Simulation summary

1. La₂FeAlO₆ [R3̄, rhombohedral]: derived from r2SCAN+U and from harmonic phonons (PBEsol) volumetric heat capacity at 298 K (PBEsol, harmonic approximation) 2.85 MJ/(m³·K)